Calculated properties

r²SCAN+rVV10 gives CdOH (C2/m) a valence band DOS mass of 1.6 m_e and an effective density of states in the valence band at 300 K of 5.2e+19 per cm³.

r2SCAN predicts that Nd2ThS5 (Pnma) has an EFG tensor eigenvalue V_zz for Th of 15.5 ×10²¹ V/m², an asymmetry parameter η of the Th EFG tensor of 0.39, an absolute value of eQV_zz/h at the thorium nucleus of 1163 MHz and a Th NQR frequency ν_NQR (highest line) of 339 MHz.

r2SCAN gives Sb3O4Cl (P2/c) an elastic constant C46 of 1.3 GPa.

r²SCAN+rVV10 predicts that Si-Ge-O glass (cation ratio Si:Ge = 94:6) (remark: a learned potential made the glass; the cells have voids; this method failed its lab check; its conductivities tend to be low) has an AF thermal conductivity at 600 K of 1.08 W/m-K.